Simulation summary

rock-salt LiI, +2% uniaxial strain along [001]
functional: DFT-r2SCAN
softest optical mode frequency at q = 0 (negative if unstable): 84.18 cm^-1

trigonal TiSi2C3 [P3m1, #156], -0.75% biaxial strain in the (0001) plane
functional: DFT-PBEsol
softest optical mode frequency at q = 0 (negative if unstable): 123.3 cm^-1
average κL at room temperature: 119.4 W m-1 K-1
in-plane (⊥ c) lattice thermal conductivity at room temperature: 152.1 W m-1 K-1
lattice thermal conductivity in the c direction at room temperature: 54.17 W m-1 K-1
average lattice thermal conductivity of the isotopically pure crystal at room temperature: 134.8 W m-1 K-1

α-Ti [P63/mmc]
functional: DFT (LDA)
softest optical mode frequency at q = 0 (negative if unstable): 118.8 cm^-1

rhombohedral GaBAs2 [R3m, #160], -1.5% uniaxial strain along [0001]
functional: DFT-PBEsol
softest optical mode frequency at q = 0 (negative if unstable): 76.40 cm^-1

calcite (CaCO3), +1.5% uniaxial strain along [0001]
functional: DFT-PBEsol
softest optical mode frequency at q = 0 (negative if unstable): 99.38 cm^-1
average κL at room temperature: 2.995 W m-1 K-1
in-plane (⊥ c) lattice thermal conductivity at room temperature: 2.970 W m-1 K-1
lattice thermal conductivity in the c direction at room temperature: 3.046 W m-1 K-1
average lattice thermal conductivity of the isotopically pure crystal at room temperature: 3.005 W m-1 K-1
experiment: unstrained CaCO3 (R-3c): thermal conductivity 0.046 W/(cm K), or 4.6 W/(m K) (single crystal, in the basal plane, at 273 or 293 K); unstrained CaCO3 (calcite, R-3c): thermal conductivity 3.57 W/(m K) (polycrystal, 298 K, average over crystal orientations), thermal conductivity 5.4 W/(m K) (along c, 300 K)

MgGeN2 [R-3m]
functional: DFT-PBEsol
softest optical mode frequency at q = 0 (negative if unstable): 213.3 cm^-1

HfSiC2 [P3m1]
functional: SevenNet-0 (machine-learned potential)
softest optical mode frequency at q = 0 (negative if unstable): 156.4 cm^-1

Ba2ZnWO6 [Fm-3m], at 8 GPa
functional: DFT-PBEsol
softest optical mode frequency at q = 0 (negative if unstable): 109.3 cm^-1
average κL at room temperature: 5.914 W m-1 K-1
average lattice thermal conductivity of the isotopically pure crystal at room temperature: 5.967 W m-1 K-1

tetragonal WVN [P4/nmm, #129]
functional: DFT-PBEsol
softest optical mode frequency at q = 0 (negative if unstable): 94.30 cm^-1